Calculated properties

At the r2SCAN with HSE06 band edges level, Pr on Th's site in Rb2ThF6 (P-62m) (in the growth that favours it most) (remark: further charges may be stable) shows a formation energy (charge +1, Fermi level at VBM) of 0.97 eV, a formation energy (charge 0, Fermi level at VBM) of 0.10 eV and a formation energy (charge -1, Fermi level at VBM) of 2.81 eV. At the r2SCAN with HSE06 band edges level, Ag vacancy in BaAg2MgV2O8 (P-3) (in equilibrium with the phases into which the crystal would decompose) (remark: further charges may be stable) shows a formation energy (charge +1, Fermi level at VBM) of 2.17 eV, a formation energy (charge 0, Fermi level at VBM) of 1.21 eV and a formation energy (charge -1, Fermi level at VBM) of 2.14 eV.